DFT results

SiWO5 [I4mm] | PBEsol | unit-cell volume (Z = 2): 207.5 Å³
GaB2N2Sb [Cm, no. 8] | rVV10 | volume of the conventional unit cell (Z = 2): 232.7 Å³ | volume per atom: 19.39 Å³
Y3NiGe3 [C2/m, no. 12] | r2SCAN | unit cell volume: 577.4 Å³ | number of atoms in the cell: 28 | volume per atom: 20.62 Å³
β-MnO2 [P4_2/mnm, no. 136] | PBEsol (remark: not the ground state) | cell volume V (6 atoms): 55.08 Å³
Sc2GeO5 [Pnma, no. 62] | HSE06 | conventional cell volume: 343.7 Å³ | number of atoms in the cell: 32
NbIBr2Cl [Immm, no. 71] | r²SCAN+rVV10 | unit cell volume: 604.2 Å³ | number of formula units Z: 4 | volume per atom: 30.21 Å³
FeCo [C2/m, no. 12] | r2SCAN | unit cell volume (Z = 6): 136.4 Å³
CaIrSi3 [I4mm, no. 107] | r2SCAN | unit cell volume: 173.0 Å³ | number of formula units Z: 2
BaSrCaMgSn2O8 [P3m1, no. 156] | MACE-MPA-0 (machine-learned potential) | unit cell volume: 217.9 Å³ | number of atoms in the cell: 14
Ba2BiPaO6 [P2_1/c, no. 14] | HSE06 | conventional cell volume (20 atoms): 346.0 Å³
akimotoite (MgSiO3) [R-3] | PET-OMAD-S+D3(BJ) (machine-learned potential) | volume of the conventional unit cell (hexagonal axes): 260.6 Å³ | number of atoms in the cell: 30 | volume per atom: 8.685 Å³
Cd2SnSSe2 [P3m1] | PBEsol | unit cell volume: 176.2 Å³ | number of formula units Z: 1
BaHgOTe [P6_3mc, no. 186] | HSEsol | conventional cell volume: 219.4 Å³ | number of formula units Z: 2
K2VMnF6 [Fm-3m, no. 225] | r2SCAN | cell volume: 570.8 Å³ | number of atoms in the cell: 40 | volume per atom: 14.27 Å³
low quartz (SiO2) | PET-MAD-S 1.6 (machine-learned potential) | cell volume (Z = 3): 113.9 Å³ | volume per atom: 12.65 Å³
TlNi3F7 [Imma, no. 74] | PBE+U | volume of the unit cell: 580.8 Å³ | number of formula units Z: 4 | volume per atom: 13.20 Å³
GaAl2B2Sb5 [R3m, no. 160] | vdW-DF2 | unit cell volume (hexagonal axes): 818.9 Å³ | number of atoms in the cell: 30
Ni3Pd [Fm-3m, no. 225] | MEAM (force field) | unit cell volume: 193.0 Å³ | number of atoms in the cell: 16 | volume per atom: 12.06 Å³
Cs4SnPb3Cl12 [Im-3m] | MACE-MPA-0 (machine-learned potential) | conventional cell volume (Z = 2): 1500 Å³
TiAl2Si [Cmcm, no. 63] | rev-vdW-DF2 | conventional cell volume: 248.8 Å³ | number of formula units Z: 4
Sr2ScNbO6 [Fm-3m, no. 225] | LAK | cell volume: 550.6 Å³ | number of formula units Z: 4
Ga5As3Te3 [Pc, no. 7] | r²SCAN+rVV10 | unit-cell volume: 576.2 Å³ | number of formula units Z: 2 | volume per atom: 26.19 Å³
SbTe [Fm-3m] | r2SCAN | cell volume: 250.1 Å³ | number of formula units Z: 4 | volume per atom: 31.26 Å³
AuCu3-type YSn3 [Pm-3m, no. 221] | PBEsol | cell volume V: 99.87 Å³ | number of atoms in the cell: 4